{"formula": "strontium palladium oxide Sr2PdO3", "sg": "Immm", "xc": "HSE", "HSE06 Fermi surface complexity factor for electrons": 8.5, "minimum eigenvalue of the electron effective mass tensor at the HSE06 level [m_0]": 0.18, "me* (HSE06, heaviest direction) [m_0]": 14.36, "min[E_CB2(k) − E_CB1(k)] for k near the CBM (HSE06) [eV]": 2.63, "assured Nv*K* for electrons (HSE06)": 6.1, "assured DOS mass md* for electrons from HSE06 [m_0]": 1.65}
{"formula": "strontium indium tin germanide Sr3In2SnGe", "sg": "Imm2", "xc": "GGA-PBEsol", "θD from elastic constants [K]": 228.6}
{"formula": "sodium lanthanum cadmium bromide NaLaCdBr6", "sg": "P-31c", "xc": "r2SCAN+rVV10 shifted to the HSE06 gap", "n⊥c (λ = 589 nm)": 1.93, "c-axis refractive index at 589 nm": 1.90}
{"formula": "Ni-Ru-Rh compound Ni2Ru3Rh6", "sg": "P-1", "xc": "r²SCAN", "Ni–Rh nearest-neighbor distance [Å]": 2.60, "shortest Ru–Ru bond length [Å]": 2.60, "Ni–Ru nearest-neighbor distance [Å]": 2.62}
{"formula": "copper magnesium oxide CuMg3O4", "sg": "Cmmm", "case": "neutral magnesium vacancy, site 2b at 0.5 0 0, Mg-rich", "xc": "r²SCAN", "formation enthalpy [eV]": 4.80}
{"formula": "SnSc2Se2Te2", "sg": "Imm2", "xc": "HSE", "calculated band gap Eg [eV]": 0.63}
{"formula": "wurtzite-stannite Cu2MnSiSe4", "xc": "r²SCAN", "net magnetization [Bohr magnetons per atom]": 0.00}
{"formula": "Mg3HgSe4", "sg": "Pmn21", "case": "Se on Hg's site", "xc": "HSE", "double donor level (2+/+) above Ev [eV]": 0.38, "double donor level (2+/+) below Ec [eV]": 2.19, "donor level (+/0) above Ev [eV]": 0.72, "donor level (+/0) below Ec [eV]": 1.84, "transition level (0/2-) above Ev [eV]": 1.94, "transition level (0/2-) below Ec [eV]": 0.63}